Simulation summary

Compound & Symmetry & Method & Result \\
\hline
rhombohedral CrSbS$_2$ & R$\bar{3}$m & r2SCAN & interband ε2 (0.5 eV) 0.81; interband ε2 (0.75 eV) 0.90; interband ε2 (1 eV) 2.7; interband ε2 (1.25 eV) 7.3; interband ε2 (1.5 eV) 8.3; interband ε2 (2 eV) 10 \\
rhombohedral Y$_2$Mg$_3$Cu & R$\bar{3}$m & r2SCAN & interband ε2 (0.5 eV) 117; interband ε2 (0.75 eV) 68; interband ε2 (1 eV) 45; interband ε2 (1.25 eV) 26; interband ε2 (1.5 eV) 15; interband ε2 (2 eV) 8.8 \\
FeNiAl2 & Fm-3m & r2SCAN & interband ε2 (3 eV) 8.3; interband ε2 (5 eV) 9.6 \\
hexagonal MgAuGa & P$\bar{6}$2m & r2SCAN & interband ε2 (0.5 eV) 103; interband ε2 (0.75 eV) 77; interband ε2 (1 eV) 46; interband ε2 (1.25 eV) 38; interband ε2 (1.5 eV) 25; interband ε2 (2 eV) 18 \\
rhombohedral Zr$_8$C$_3$ON$_4$ & R$\bar{3}$m & r2SCAN & interband ε2 (3 eV) 3.5; interband ε2 (5 eV) 7.1 \\
orthorhombic Dy$_3$Pd$_2$Ga$_9$ & Immm & r2SCAN & interband ε2 (3 eV) 18; interband ε2 (5 eV) 8.3 \\
orthorhombic ZrNiB$_4$ & Pbam & r2SCAN & interband ε2 (3 eV) 12; interband ε2 (5 eV) 10 \\
hexagonal Ba$_2$Au$_7$Al$_{12}$ & P$\bar{6}$ & r2SCAN & interband ε2 (0.5 eV) 94; interband ε2 (0.75 eV) 75; interband ε2 (1 eV) 64; interband ε2 (1.25 eV) 35; interband ε2 (1.5 eV) 25; interband ε2 (2 eV) 23 \\